First-principles data

According to r2SCAN, lanthanum oxytelluride (La<sub>2</sub>O<sub>2</sub>Te) (space group P-3m1) has a magnetic moment of 0.00 μB/formula unit.
At the r2SCAN+rVV10 level, iridium platinum phosphide (Ir<sub>3</sub>Pt<sub>2</sub>P<sub>2</sub>) (space group C2/m) shows a magnetic moment of 0.00 μB/formula unit.
According to r2SCAN, Be<sub>2</sub>GeSi<sub>5</sub>As<sub>4</sub> (space group Cm) has a magnetic moment of 0.00 μB/formula unit.
According to r2SCAN, RbNa<sub>3</sub>Lu<sub>4</sub>Hf<sub>2</sub>O<sub>12</sub> (space group C2/m) has a magnetic moment of 0.00 μB/formula unit.